Simulation summary

With PET-OMat-S (machine-learned potential), we obtain for La3ZnN3 (P4/mmm) a compression modulus of 107 GPa. Calculations on hafnium-site aluminum (Al_Hf) in MgHf2O5 (Cmcm) with r²SCAN with HSE06 band edges (remark: further charges may be stable) yield a zero-phonon transition energy for electron capture by the q = 0 defect of 5.02 eV, a reorganization energy for electron capture by the q = 0 defect of 1.88 eV, an average phonon energy for electron capture in charge state 0 of 59 meV, a lower bound on the HR factor for electron capture at charge 0 of 31.6, a classical activation energy for non-radiative electron capture by a centre of charge 0 of 1.32 eV and an Eem (radiative e⁻ capture, initial charge 0) of 3.15 eV. With r²SCAN+SOC, we obtain for Fe5Pt6Ga (Immm) a spin magnetisation of 1.26 T. With r²SCAN+U, we obtain for Sr2BiFeO6 (P21/c) a Sr-site Vzz of -4.44 ×10²¹ V/m², an asymmetry parameter η of the Sr EFG tensor of 0.72, a magnitude of the Sr quadrupole coupling constant of 32.8 MHz, a highest Sr NQR frequency of 5.23 MHz, a Bi-site Vzz of 2.21 ×10²¹ V/m² and an asymmetry parameter η of the Bi EFG tensor of 0.30. With r²SCAN, we obtain for MgPd4Te (Amm2) a N(EF) including spin-orbit coupling of 0.38 per eV per atom. With r²SCAN, we obtain for AuSb2O6 (P42/mnm) a ΔHf of -1.02 eV/atom. Calculations on Rh3BiH (Pm-3m) with r²SCAN yield a calculated bandgap energy of 0.00 eV. With r²SCAN, we obtain for LaZn4 (I4/mmm) an unscreened Drude plasma frequency ħω_p of 5.17 eV, a lowest principal unscreened plasma frequency of 4.84 eV, a lowest volume plasmon energy Ep of 12.40 eV, a Q_LSP (−ε′/ε″) at 633 nm of 0.32, an opaque-surface solar absorptance α_sol of 34 % and a visible light transmission (VLT) through a 10 nm film of 28 %. Calculations on Zr3Ag (Pm-3n) with r²SCAN yield a plasma energy of 3.93 eV, a root mean square (RMS) electron velocity on the Fermi surface of 3.11 ×10⁵ m/s and a resistivity–mean free path product (ρλ) of 11.3 ×10⁻¹⁶ Ω m². With r²SCAN, we obtain for Ca2Pt3AgSi4 (P-4m2) a L* (CIELAB colour) of 82, a CIELAB red-green coordinate a* of 0.00, a CIE b* of 12 and a metric chroma C*ab of 12. With r²SCAN, we obtain for Sc3GaB4 (P-6m2) a ΔHf of -0.78 eV/atom. With r²SCAN+U, we obtain for Fr2NpF6 (P-3m1) an energy above hull (E_hull) of 0.0 meV per atom and a mass density of 6.68 g/cm³. Calculations on Mg4ZrRh5 (P4/mmm) with r²SCAN yield a minimum Mg–Rh interatomic distance of 2.66 Å and a minimum Zr–Rh interatomic distance of 2.74 Å. Calculations on CsEuAt3 (Cmcm) with r²SCAN+rVV10 yield an energy above hull (E_hull) of 0.0 meV per atom, a mass density of 6.23 g/cm³ and a DFT+SOC formation energy of -1.476 eV/atom. With r²SCAN+rVV10, we obtain for C2/m TaAs2(100) on F-43m CuI(110) (remark: this method failed a lab check: work of separation) a work per unit area to separate the interface into two free surfaces of 0.728 J/m2. With r²SCAN, we obtain for ZrCoAu (Cmcm) (remark: metallic, and in good metals electrons carry most of the heat) a bulk modulus divided by modulus of rigidity of 2.61, a longitudinal wave velocity of 4.46 km/s, a transverse sound velocity of 2.25 km/s, an average elastic wave velocity vm of 2.52 km/s, a TD of 293 K and a glass limit of κ_lat of 0.76 W/(m K). Experiment gives CdO (Fm-3m) an optical gap of 2.3 eV (undoped). With HSE, we obtain for CdO (R3m) a calculated bandgap energy of 1.07 eV. Calculations on TiVIrAl (F-43m) with r²SCAN yield a mean Bader atomic volume of titanium of 9.6 Å3, a mean Bader atomic volume of vanadium of 12.3 Å3, a mean Bader atomic volume of iridium of 29.1 Å3 and a mean Bader atomic volume of aluminum of 7.1 Å3. With r²SCAN, we obtain for Pt8Ge(411) surface (I4/mmm) a surface energy γ of 1.66 J/m2. Calculations on BaAu2O4 (I41/a) with r²SCAN yield a total (electronic + ionic) dielectric constant of 10.1. Calculations on PaRh2Pt (P4/mmm) with r²SCAN yield a mean Bader atomic volume of protactinium of 16.9 Å3, a mean Bader atomic volume of rhodium of 15.9 Å3 and a mean Bader atomic volume of platinum of 18.4 Å3. With r²SCAN+rVV10, we obtain for Cu2SiS3 (Cmc21) a r2SCAN-BTE phonon thermal conductivity at room temperature, maximised over all directions of 6.97 W/(m K). With r²SCAN, we obtain for TaFe4Al3 (P4/mmm) a Ta 5d partial density of states at the Fermi level per eV per Ta atom of 0.18, a Fe 3d partial density of states at the Fermi level per eV per Fe atom of 0.31 and an Al 3p partial density of states at the Fermi level per eV per Al atom of 0.099. With r²SCAN, we obtain for Y5BiP6 (C2/m) a minimum Y–P interatomic distance of 2.81 Å and a minimum Bi–P interatomic distance of 2.90 Å.